Computed values

compound	space group	functional	result
Sn7C3	Imm2	HSE06 hybrid DFT	unit cell volume (Z = 2) 448.6 Å³; volume per atom 22.43 Å³
LiNbO3-type PbNiO₃	-	HSE06 hybrid DFT	unit cell volume (hexagonal axes) 351.9 Å³; number of atoms in the cell 30
body-centered cubic Nb	-	DFT (PBE)	volume of the unit cell 36.35 Å³; number of atoms in the cell 2; volume per atom 18.18 Å³
GaAlSe3	P-3m1	r²SCAN+rVV10	unit cell volume (Z = 2) 232.6 Å³
calcium gallium nitride (Ca₆GaN₅)	P6₃/mcm	r²SCAN+D3(BJ)	volume of the unit cell 408.8 Å³; number of atoms in the cell 24
PdPBr	P212121	DFT (PBE)	unit cell volume 262.2 Å³; number of atoms in the cell 12
NbPd2	Immm	PET-OMat-S (machine-learned potential)	unit cell volume (Z = 2) 95.93 Å³; volume per atom 15.99 Å³
Li2MoO3	C2/m	r2SCAN meta-GGA	cell volume V (24 atoms) 209.8 Å³